Crystal	Space group	Method	B0 [GPa]
TlFeO2	#155	r²SCAN+U	63
Hg4RhNi	#139	PET-OMat-S (machine-learned potential)	82
Ni3Mn9O16	#1	r²SCAN+U	175
BaAs2	#7	r²SCAN+rVV10	38
Mg7In	I4/mmm	DFT-r2SCAN	42
Lu6Os6Ga16Si	#160	DFT-r2SCAN	124
K3Y(BO3)2	#58	DFT-r2SCAN	77
Ca3Si2As4	#15	DFT-r2SCAN	52
Ti4ZrV3C4	R3m	PET-OMAD-S (machine-learned potential)	152
Tl2ErCl5	Pnma	r²SCAN+rVV10	28
PtGe2Te2Se2	#12	r²SCAN+rVV10	36
La5Mg4Cu4	#87	DFT-r2SCAN	46